{"compound": "Y-Pt-Au-In compound Y3PtAu2In3", "space_group": "P-62m, No. 189", "method": "r2SCAN meta-GGA", "N(E_F) [per eV per atom]": 0.42}
{"compound": "Li2ZnTi3O8", "space_group": "P213", "system": "+0.8% biaxial strain in the (001) plane", "method": "PET-MAD-S 1.6 (machine-learned potential)", "mean atomic volume [Å^3/atom]": 10}
{"compound": "Sc-Ir compound ScIr5", "space_group": "Cmmm, No. 65", "method": "r2SCAN meta-GGA", "optical absorption per unit volume of a small spherical particle in water between 400 and 700 nm [μm²/μm³]": 8.9, "optical absorption per unit volume of a small spherical particle in water between 700 and 1350 nm [μm²/μm³]": 3.1}
{"compound": "Co5Ni", "space_group": "P-62m", "method": "r2SCAN + spin-orbit coupling", "μ₀M_spin [T]": 1.74}
{"compound": "cobalt aluminum silicide (Co5AlSi2)", "space_group": "Immm, No. 71", "system": "element: Si, hole: whole", "method": "r2SCAN, with a whole hole", "remark": "may be 1 to 2 eV off in a magnet with no gap", "Si K-edge E_0 (first inflection, FCH) [eV]": 1840.8, "energy of the first absorption maximum at the silicon K edge in the full-core-hole (FCH) approximation [eV]": 1844.8, "position of the silicon K-edge absorption maximum in the full core-hole (FCH) approximation [eV]": 1844.8}
{"compound": "Ru-Rh-Pt compound RuRh3Pt4", "space_group": "C2/m, No. 12", "method": "r2SCAN meta-GGA", "second-order elastic constant C11 [GPa]": 478, "second-order elastic constant C12 [GPa]": 193, "second-order elastic constant C13 [GPa]": 183, "second-order elastic constant C22 [GPa]": 446, "second-order elastic constant C23 [GPa]": 213, "second-order elastic constant C33 [GPa]": 452}
{"compound": "GeSe2", "space_group": "P-3m1, No. 164", "measured": "GeSe2 (amorphous): optical gap 2.1 eV (298 K)", "method": "HSE06+D3", "theoretical band gap [eV]": 0.3}
{"compound": "calcium cobalt fluoride (CaCoF5)", "space_group": "Cm, No. 8", "method": "r2SCAN+U", "hole band mass in a direction inclined at 5° to [100] [m0]": 22, "m_h at 5° to the (001) plane normal [m0]": 29}
{"compound": "Na4TeO5", "space_group": "P-1, No. 2", "method": "r2SCAN meta-GGA", "V_zz at the Te nucleus [×10²¹ V/m²]": -9.77, "Te quadrupolar asymmetry parameter η_Q": 0.81}
{"compound": "interface between TiN (001) and TiO2-ended cubic perovskite-structured SrTiO3 (001)", "method": "r2SCAN+rVV10", "remark": "this method failed a lab check: a work of adhesion's change between two substrates", "W_sep [J m⁻²]": 1.59, "work of adhesion (capped at twice the metal surface energy) [J m⁻²]": 1.59, "contact angle [degrees]": 96}
{"compound": "Ti-Nb-Pd compound Ti4Nb3Pd", "space_group": "Pmmm, No. 47", "method": "r2SCAN meta-GGA", "remark": "metallic, and in good metals electrons carry most of the heat", "bulk/shear modulus ratio": 5.54, "longitudinal wave speed c_L [km/s]": 4.85, "S-wave velocity V_S [km/s]": 1.85, "v_m [km/s]": 2.10, "Debye temperature [K]": 244, "minimum lattice thermal conductivity [W/(m K)]": 0.72}
{"compound": "Sc-Ta-Ru compound Sc2TaRu3", "space_group": "Cmmm, No. 65", "method": "r2SCAN meta-GGA", "bulk modulus K [GPa]": 190}
{"compound": "Ti-Pd-Al compound TiPd6Al", "space_group": "P4/mmm, No. 123", "method": "r2SCAN meta-GGA", "resistivity–mean free path product along the worst axis [×10⁻¹⁶ Ω m²]": 23.9}
{"compound": "monoclinic Y2SiO5 (11-1)/orthorhombic BaSi2O5 (100)", "method": "r2SCAN+rVV10 with HSE06 band edges", "valence band offset ΔE_v (positive if lower in BaSi2O5) [eV]": 0.956, "conduction band offset ΔE_c (positive if lower in BaSi2O5) [eV]": 0.835}
{"compound": "Zr3TiO8", "space_group": "I-42m", "system": "Sr on Zr's site", "method": "r2SCAN, against HSE06's band edges", "acceptor ionization energy [eV]": 0.86, "energy separation between the deepest defect level and the nearest band edge [eV]": 0.86, "peak emission energy E_em of the defect [eV]": 3.27, "classical capture barrier [eV]": 2.27}
{"compound": "Mn-Ni-Pd compound Mn2NiPd9", "space_group": "P4/mmm, No. 123", "method": "r2SCAN + spin-orbit coupling", "μ₀M_spin [T]": 0.80}
{"compound": "KCs2AsBr6", "space_group": "Fm-3m, No. 225", "method": "r2SCAN+rVV10", "splitting of the top two valence bands [eV]": 0.34}
{"compound": "strontium calcium telluride (SrCa2Te3)", "space_group": "Immm, No. 71", "method": "r2SCAN + spin-orbit coupling", "undoped Seebeck coefficient α at 900 K (scattering rate ∝ DOS) [uV/K]": -79}
{"compound": "cesium molybdenum chloride (Cs2MoCl6)", "space_group": "Fm-3m, No. 225", "method": "r2SCAN+U+rVV10", "averaged Cs self-IFC [N/m]": 29, "averaged Mo self-IFC [N/m]": 280, "averaged Cl self-IFC [N/m]": 71}
{"compound": "Ba2OBr2", "space_group": "Ibam", "system": "electrons", "method": "HSE06 + spin-orbit coupling", "Seebeck coefficient at 900 K and a carrier concentration of 1e+18 cm⁻³ [uV/K]": -581, "Seebeck coefficient at 900 K and a carrier concentration of 1e+19 cm⁻³ [uV/K]": -384, "Seebeck coefficient at 900 K and a carrier concentration of 1e+20 cm⁻³ [uV/K]": -200, "Seebeck coefficient at 900 K and a carrier concentration of 1e+21 cm⁻³ [uV/K]": -65}
{"compound": "W4IrRhAl6", "space_group": "P-3m1", "method": "r2SCAN meta-GGA", "length of lattice vector a [angstrom]": 5.064, "c-axis length [angstrom]": 7.752, "density ρ [g/cm³]": 11.50, "average distance from each atom to its closest neighbor [angstrom]": 2.536}
{"compound": "sodium silver antimonide (Na2AgSb)", "space_group": "Cmcm, No. 63", "method": "r2SCAN+rVV10", "formation energy relative to the convex hull [meV/atom]": 0.0, "cohesion energy [eV/atom]": 2.48, "density ρ [g/cm³]": 4.46, "formation energy with SOC [eV/atom]": -0.419}
{"compound": "AlAgP2Se6", "space_group": "C2, No. 5", "method": "r2SCAN+rVV10", "bulk modulus K [GPa]": 32}
{"compound": "Cu2In2Te3S", "space_group": "C2", "method": "derived from AMSET without the carriers' screening of phonons (r2SCAN's bands fitted to HSE06's, with spin-orbit coupling), and from the phonons' Boltzmann equation (r2SCAN+rVV10)", "maximum p-type thermoelectric figure of merit at 600 K (κ_L scaled from 300 K)": 0.381}